DFT results

r2SCAN+rVV10 with HSE06 band edges gives the N_O defect in monoclinic HLiO3PTl (space group C2) (4c position, (x, y, z) = (0.15, 0.56, 0.59)) (remark: further charges may be stable) a no-phonon line energy for electron trapping by the defect in charge state 0 of 3.26 eV, a reorganisation energy λ for electron capture by a centre of charge 0 of 0.87 eV, a mean phonon energy of the q → q − 1 electron-capture transition with q = 0 of 72 meV, a classical electron capture barrier for charge state 0 of 1.63 eV, a photoluminescence peak energy for radiative recombination of a conduction-band electron with the defect in charge state 0 of 2.39 eV and an emission FWHM at room temperature for electron capture in charge state 0 of 0.63 eV.
HSE06 predicts that the F_O defect in orthorhombic MgNb2O6 (magnesium niobium oxide) (space group Pbcn) (8d site (0.08, 0.12, 0.59)) has a zero-phonon energy for hole capture at a centre of charge 0 of 3.86 eV, a relaxation energy E_rel (hole capture, initial charge 0) of 1.06 eV, an average phonon energy ⟨ħω⟩ for hole trapping at a defect of charge 0 of 82 meV, a lower bound to the Huang-Rhys S factor for hole capture at a centre in charge state 0 of 12.8, a classical barrier for nonradiative hole capture in charge state 0 of 1.86 eV and a vertical emission energy for radiative hole capture by the 0 state of 2.80 eV.
r2SCAN with HSE06 band edges gives the Mn_Zn defect in α-O7V2Zn2 a zero-phonon energy for hole capture at a centre of charge 0 of 2.34 eV.
r2SCAN with HSE06 band edges gives the N_S defect in orthorhombic LaS2 (lanthanum sulfide) (space group Pnma) (4c position, (x, y, z) = (0.1, 0.25, 0.66)) a zero-phonon energy for hole capture at a centre of charge -1 of 1.04 eV, a relaxation energy E_rel (hole capture, initial charge -1) of 0.48 eV, an average phonon energy ⟨ħω⟩ for hole trapping at a defect of charge -1 of 37 meV, a lower bound to the Huang-Rhys S factor for hole capture at a centre in charge state -1 of 12.8, a classical barrier for nonradiative hole capture in charge state -1 of 0.17 eV and a vertical emission energy for radiative hole capture by the -1 state of 0.57 eV.
r2SCAN+rVV10 with HSE06 band edges predicts that the Fe_In defect in orthorhombic BaIn2Se4 (barium indium selenide) (space group Fddd) (Wyck. 32h, x/a = 0.09, y/b = 0.3, z/c = 0.25) (remark: further charges may be stable) has a zero-phonon energy for hole capture at a centre of charge -1 of 1.80 eV, a relaxation energy E_rel (hole capture, initial charge -1) of 0.25 eV, an average phonon energy ⟨ħω⟩ for hole trapping at a defect of charge -1 of 19 meV, a lower bound to the Huang-Rhys S factor for hole capture at a centre in charge state -1 of 13.1, a classical barrier for nonradiative hole capture in charge state -1 of 2.39 eV and a vertical emission energy for radiative hole capture by the -1 state of 1.55 eV.
r2SCAN with HSE06 band edges gives C on O's site in LiCuO (space group I4/mmm) a zero-phonon energy for hole capture at a centre of charge -1 of 1.28 eV, a relaxation energy E_rel (hole capture, initial charge -1) of 0.21 eV, an average phonon energy ⟨ħω⟩ for hole trapping at a defect of charge -1 of 44 meV, a lower bound to the Huang-Rhys S factor for hole capture at a centre in charge state -1 of 4.8, a classical barrier for nonradiative hole capture in charge state -1 of 1.37 eV and a vertical emission energy for radiative hole capture by the -1 state of 1.07 eV.
r2SCAN with HSE06 band edges gives the N_O defect in spinel In2O4Zn a zero-phonon energy for hole capture at a centre of charge -1 of 2.06 eV, a relaxation energy E_rel (hole capture, initial charge -1) of 0.61 eV, an average phonon energy ⟨ħω⟩ for hole trapping at a defect of charge -1 of 46 meV, a lower bound to the Huang-Rhys S factor for hole capture at a centre in charge state -1 of 13.2, a classical barrier for nonradiative hole capture in charge state -1 of 0.87 eV and a vertical emission energy for radiative hole capture by the -1 state of 1.45 eV.
HSE06 predicts that Ba on Si's site in 4H-SiC (space group P63mc) (site 2a at 0 0 0) has a no-phonon line energy for electron trapping by the defect in charge state 0 of 1.71 eV, a reorganisation energy λ for electron capture by a centre of charge 0 of 0.38 eV, a mean phonon energy of the q → q − 1 electron-capture transition with q = 0 of 69 meV, a Huang–Rhys factor (lower bound) for electron capture in the 0 charge state of 5.5, a classical electron capture barrier for charge state 0 of 1.17 eV and a photoluminescence peak energy for radiative recombination of a conduction-band electron with the defect in charge state 0 of 1.33 eV.
r2SCAN with HSE06 band edges gives the V_P defect in monoclinic CoP2 (cobalt phosphide) (space group P21/c) (on the 4e position, fractional coordinates 0.34, 0.63, 0.13) a zero-phonon energy for hole capture at a centre of charge 0 of 0.50 eV, a relaxation energy E_rel (hole capture, initial charge 0) of 0.06 eV, a vertical emission energy for radiative hole capture by the 0 state of 0.44 eV and a FWHM at room temperature of the luminescence from hole capture by a centre of charge 0 of 0.13 eV.
r2SCAN with HSE06 band edges gives S on Ge's site in Mg2GeS4 (space group Pnma) a no-phonon line energy for electron trapping by the defect in charge state +2 of 1.94 eV, a reorganisation energy λ for electron capture by a centre of charge +2 of 1.00 eV, a mean phonon energy of the q → q − 1 electron-capture transition with q = +2 of 38 meV, a Huang–Rhys factor (lower bound) for electron capture in the +2 charge state of 26.4, a classical electron capture barrier for charge state +2 of 0.22 eV and a photoluminescence peak energy for radiative recombination of a conduction-band electron with the defect in charge state +2 of 0.94 eV.
r2SCAN with HSE06 band edges predicts that the V_O defect in trigonal K2O3Te (space group P-3) has a no-phonon line energy for electron trapping by the defect in charge state +1 of 2.77 eV, a reorganisation energy λ for electron capture by a centre of charge +1 of 0.87 eV, a mean phonon energy of the q → q − 1 electron-capture transition with q = +1 of 52 meV, a Huang–Rhys factor (lower bound) for electron capture in the +1 charge state of 16.6, a classical electron capture barrier for charge state +1 of 1.05 eV and a photoluminescence peak energy for radiative recombination of a conduction-band electron with the defect in charge state +1 of 1.91 eV.
r2SCAN with HSE06 band edges gives the Sb_i defect in orthorhombic O14P5Sb (space group Pnma) (remark: further charges may be stable) a no-phonon line energy for electron trapping by the defect in charge state +5 of 4.41 eV, a reorganisation energy λ for electron capture by a centre of charge +5 of 1.93 eV, a mean phonon energy of the q → q − 1 electron-capture transition with q = +5 of 80 meV, a classical electron capture barrier for charge state +5 of 0.79 eV, a photoluminescence peak energy for radiative recombination of a conduction-band electron with the defect in charge state +5 of 2.48 eV and an emission FWHM at room temperature for electron capture in charge state +5 of 0.97 eV.